First-principles data

## trigonal S1 Te7 V2 W2 [P3m1]
LDA results
remark: another spin order may be lower
M_tot per f.u.: 1.54 μ_B

## trigonal Cd1 S5 Zn4 [P3m1]
r2SCAN results
M_tot per f.u.: 0.00 μ_B

## tetragonal Cr1 Si3 Ta4 [I4/mcm]
r2SCAN results
M_tot per f.u.: 0.00 μ_B

## monoclinic Ca3 Ir1 O6 [P21/c]
r2SCAN results
M_tot per f.u.: 0.00 μ_B